First-principles data

La₁₈.₁₈Si₁₈.₁₈O₆₃.₆₄ glass (at.%), Hf atom occupying a La site (Hf_{La}) by HSE06 (remark: this method missed its lab check; a learned potential made the glass; only 2 of 6 sites gave a value) → trap level σ over sites (vertical transition 0 → -1, energies from Ev) 0.31 eV
La₄₀O₆₀ glass (at.%), Ag interstitial defect (Agᵢ) by HSE06 (remark: this method missed its lab check; a learned potential made the glass; only 2 of 5 sites gave a value) → trap level σ over sites (vertical transition +1 → +2, energies from Ev) 0.02 eV, trap level σ over sites (vertical transition +1 → 0, energies from Ev) 0.20 eV